At the r2SCAN meta-GGA level, Co3Pd3Pt2 (Cmmm) shows a bulk modulus of 202 GPa.
According to r2SCAN meta-GGA, Y2PdPtIn4 (Amm2) has a resistivity times mean free path along worst axis of 32.5 ×10⁻¹⁶ Ω m².
According to r2SCAN meta-GGA, Ba₂AuF₆ (Cmce) has an energy above hull of 79 meV/atom, a cohesive energy of 4.52 eV/atom, a density of 6.38 g/cm³ and a formation energy with spin-orbit coupling of -3.103 eV/atom.
According to HSE06 hybrid DFT, SrNbNO2 (Ima2) has a volume of 13.4 Å³/atom.